Computed values

nickel(IV) oxide (NiO2) (space group P63mc, No. 186) by r2SCAN+U+rVV10 → electron mass (in the ab plane) 0.78 m_e, electron mass (along c) 1.2 m_e
Rb6O2Se (space group C2/m, No. 12) by r2SCAN+rVV10 → electron mass (at 11° from the normal to the bc plane) 0.39 m_e, electron mass (along b) 0.41 m_e, electron mass (at 11° from c) 0.43 m_e
YGeSbO5 (space group Pbca, No. 61) by r2SCAN → electron mass (along b) 0.59 m_e, electron mass (along c) 0.61 m_e, electron mass (along a) 0.69 m_e
KAgTcCl6 (space group P-31c, No. 163) by r2SCAN+rVV10 → electron mass (in the ab plane) 7.3 m_e, electron mass (along c) 32 m_e
C12H8CdN8 (space group C2/c, No. 15) by r2SCAN+rVV10 → electron mass (along c) 7.3 m_e, electron mass (along b) 16 m_e
FrBi(SeO4)2 (space group R-3, No. 148) by r2SCAN → electron mass (in the ab plane) 0.57 m_e, electron mass (along c) 1.1 m_e
vanadium(II) iodide (VI2) (space group R-3m, No. 166) by r2SCAN+U+rVV10 → electron mass (in the ab plane) 2.1 m_e, electron mass (along c) 15 m_e
InGeF3 (space group P21, No. 4) by r2SCAN+rVV10 → electron mass (along b) 0.32 m_e, electron mass (at 18° from the normal to the bc plane) 0.59 m_e, electron mass (at 18° from c) 1.1 m_e
KTbP4O12 (space group P21, No. 4) by r2SCAN → electron mass (at 8° from the normal to the bc plane) 0.52 m_e, electron mass (along b) 0.55 m_e, electron mass (at 8° from c) 0.57 m_e
SrTi4O8 (space group C2/m) by r2SCAN+U → electron mass (along b) 1.0 m_e, electron mass (at 8° from c) 12 m_e, electron mass (at 8° from the normal to the bc plane) 41 m_e
CuMg3O4 (space group Cmmm) by r2SCAN → electron mass (along a) 1.1 m_e, electron mass (along c) 2.1 m_e, electron mass (along b) 5.4 m_e
Ge3TeSe2 (space group P3m1, No. 156) by r2SCAN+rVV10 → electron mass (in the ab plane) 0.34 m_e, electron mass (along c) 0.12 m_e
Na3PdCr2Se6 (space group C2/m, No. 12) by r2SCAN → electron mass (at 2° from a) 0.88 m_e, electron mass (along b) 0.98 m_e, electron mass (at 2° from the normal to the ab plane) 1.6 m_e
Rb2CuAuH6 (space group I4/mmm, No. 139) by r2SCAN → electron mass (in the ab plane) 0.44 m_e, electron mass (along c) 3.6 m_e
Ba3MnU2S9 (space group P-3m1) by r2SCAN+rVV10 → electron mass (in the ab plane) 2.7 m_e
YTeO4F (space group C2/m, No. 12) by r2SCAN → electron mass (at 3° from c) 0.71 m_e, electron mass (along b) 0.74 m_e, electron mass (at 3° from the normal to the bc plane) 0.99 m_e
SbNSe (space group P21/c, No. 14) by r2SCAN+rVV10 → electron mass (along b) 0.32 m_e, electron mass (at 4° from c) 1.8 m_e, electron mass (at 4° from the normal to the bc plane) 16 m_e
FeBrCl2 (space group Imma, No. 74) by r2SCAN+U+rVV10 → electron mass (along a) 4.9 m_e, electron mass (along c) 6.8 m_e, electron mass (along b) 29 m_e
SrLa2Co3O9 (space group P-1) by r2SCAN+U → electron mass (at 3° from [1−10]) 0.77 m_e, electron mass (at 4° from [110]) 1.0 m_e, electron mass (at 3° from the normal to the ab plane) 8.1 m_e
Mg2ZrTiN4 (space group P2/m, No. 10) by r2SCAN → electron mass (along b) 0.37 m_e, electron mass (at 10° from [101]) 0.44 m_e, electron mass (at 10° from [10−1]) 0.85 m_e
P4N4F8 (space group P21/c, No. 14) by r2SCAN+rVV10 → electron mass (at 5° from a) 0.55 m_e, electron mass (along b) 0.61 m_e, electron mass (at 5° from the normal to the ab plane) 0.63 m_e
Na2CaMnBr6 (space group R3, No. 146) by r2SCAN+U+rVV10 → electron mass (in the ab plane) 22 m_e
Cs3Cd2Br5Cl2 (space group I4/mmm, No. 139) by r2SCAN+rVV10 → electron mass (in the ab plane) 0.29 m_e, electron mass (along c) 3.9 m_e
Cs3Cd2InBr8 (space group P-3m1, No. 164) by r2SCAN+rVV10 → electron mass (in the ab plane) 0.36 m_e, electron mass (along c) 2.0 m_e
titanium(IV) fluoride (TiF4) (space group C2/c, No. 15) by r2SCAN+rVV10 → electron mass (along c) 10 m_e
Cu2CoGaO4 (space group P-3m1, No. 164) by r2SCAN+U → electron mass (in the ab plane) 1.2 m_e, electron mass (along c) 4.0 m_e
C12H12Cu2N2O10 (space group P-1, No. 2) by r2SCAN+rVV10 → electron mass (at 3° from c) 46 m_e
Na2AgMnCl5 (space group Cmc21, No. 36) by r2SCAN+U → electron mass (along c) 0.44 m_e, electron mass (along a) 0.46 m_e, electron mass (along b) 0.48 m_e
BiCrSbO6 (space group P42nm, No. 102) by r2SCAN+U → electron mass (in the ab plane) 0.48 m_e, electron mass (along c) 1.5 m_e
KHgF6 (space group P-1) by r2SCAN → electron mass (at 19° from [011]) 45 m_e
KNaMoBr6 (space group P-31c) by r2SCAN+U+rVV10 → electron mass (in the ab plane) 1.8 m_e, electron mass (along c) 1.6 m_e
C12H8Br2O (space group Ccc2, No. 37) by r2SCAN+rVV10 → electron mass (along a) 2.1 m_e, electron mass (along c) 3.0 m_e, electron mass (along b) 13 m_e